First-principles data

* Li2Ni3AlO6 [C2, No. 5]: r2SCAN+U net spin moment 0.00 μ_B/atom